Formula, Symmetry, Method, Density of electronic states at εF [per eV per atom]
monoclinic Ti3Rh2Pt2, C2/m, DFT-r2SCAN, 0.72
triclinic Ni3Pd2Pt, P-1, DFT-r2SCAN, 0.93
monoclinic Sr3Zn3Ga8, C2/m, DFT-r2SCAN, 0.34
orthorhombic Lu2Ni2Al, Immm, DFT-r2SCAN, 0.52
hexagonal BaCu2Al3, P6/mmm, DFT-r2SCAN, 0.33
monoclinic Ca2Ni2Al3, C2/m, DFT-r2SCAN, 0.39
cubic CrFeRuGe, F-43m, DFT-r2SCAN, 0.083
trigonal Pa2CmO6, P-3m1, DFT-r2SCAN, 0.32